MACE-MPA-0 (machine-learned potential) predicts that CaPbO₂ in Pmma has a unit cell volume (Z = 2) of 137.0 Å³.
PET-OMat-S (machine-learned potential) gives Zr2Ni2In in P4/mbm a unit cell volume of 173.2 Å³, a number of atoms in the cell of 10 and a volume per atom of 17.32 Å³.